r2SCAN gives Tl3PO4 (P6_3) (T/K = 300) a single-grain lattice thermal conductivity κl (a axis, 100 nm grain) of 0.43 W/mK and an intragranular κ_lat along the b axis (grain size 100 nm) of 0.43 W/mK. r2SCAN predicts that Ca2InSbO6 (P2_1/c) (T/K = 600) has a single-grain lattice thermal conductivity κl (a axis, 100 nm grain) of 2.3 W/mK, an intragranular κ_lat along the b axis (grain size 100 nm) of 2.3 W/mK and a c-axis lattice thermal conductivity of a single 100 nm grain of 2.4 W/mK. r2SCAN gives PtSnSe (Pca2_1) (T/K = 300) a single-grain lattice thermal conductivity κl (a axis, 100 nm grain) of 4.9 W/mK, an intragranular κ_lat along the b axis (grain size 100 nm) of 4.1 W/mK and a c-axis lattice thermal conductivity of a single 100 nm grain of 5.5 W/mK. r²SCAN+rVV10 predicts that BaP (Pbca) (at 300 K) has a single-grain lattice thermal conductivity κl (a axis, 100 nm grain) of 2.2 W/mK, an intragranular κ_lat along the b axis (grain size 100 nm) of 1.9 W/mK and a c-axis lattice thermal conductivity of a single 100 nm grain of 1.1 W/mK. r²SCAN+rVV10 predicts that Ba2SrBi2 (P-3m1) (T/K = 300) has a single-grain lattice thermal conductivity κl (a axis, 100 nm grain) of 0.63 W/mK, an intragranular κ_lat along the b axis (grain size 100 nm) of 0.63 W/mK and a c-axis lattice thermal conductivity of a single 100 nm grain of 0.75 W/mK. r²SCAN+U gives Rb2KNi2F7 (I4/mmm) (T/K = 300) a single-grain lattice thermal conductivity κl (a axis, 100 nm grain) of 2.6 W/mK, an intragranular κ_lat along the b axis (grain size 100 nm) of 2.6 W/mK and a c-axis lattice thermal conductivity of a single 100 nm grain of 0.94 W/mK. r2SCAN predicts that ScFe2Si2 (Pbcm) (T/K = 600) has a single-grain lattice thermal conductivity κl (a axis, 100 nm grain) of 4.7 W/mK, an intragranular κ_lat along the b axis (grain size 100 nm) of 5.2 W/mK and a c-axis lattice thermal conductivity of a single 100 nm grain of 7.7 W/mK. r²SCAN+U predicts that NiRuSbO6 (P-31c) (at 300 K) has a single-grain lattice thermal conductivity κl (a axis, 100 nm grain) of 7.2 W/mK, an intragranular κ_lat along the b axis (grain size 100 nm) of 7.2 W/mK and a c-axis lattice thermal conductivity of a single 100 nm grain of 4.7 W/mK.